DFT results

- MgCoNi3O8 (magnesium cobalt nickel oxide) (space group R-3m), +3% biaxial strain in the (11-20) plane: HISS (remark: doubtful: the cells may differ in a second way, such as a distortion that only some of them made, so their differences needn't come from the stated change) electronic DOS in a window of about ±0.4 eV centered on the Fermi energy 0.330 states/eV per atom, ΔE vs. the undeformed cell 8.408 meV atom⁻¹, mean in-plane normal stress in the tension-positive convention 6.737 GPa
- TiNiSi (titanium nickel silicide) (space group P-62m), neutral titanium vacancy, 27-atom cell: HSE06 electronic DOS in a window of about ±0.4 eV centered on the Fermi energy 0.420 states/eV per atom
- Rh-In compound RhIn2 (space group Fmmm): PBEsol (remark: doubtful: it relaxed to a cell whose proportions differ from the given one's by over 8%) electronic DOS in a window of about ±0.4 eV centered on the Fermi energy 0.510 states/eV per atom, Voigt–Reuss–Hill shear modulus 42.18 GPa, Young's modulus (Voigt–Reuss–Hill average) 111.9 GPa, energy difference ΔE with respect to the Fm-3m phase -7.75 meV atom⁻¹, Poisson's ratio (Hill) 0.326, polycrystalline longitudinal sound velocity 4.296 km/s
- Ir2RhNiAl4 (space group P4mm), neutral Ir-on-Ni antisite, 32-atom cell: PBEsol electronic DOS in a window of about ±0.4 eV centered on the Fermi energy 0.309 states/eV per atom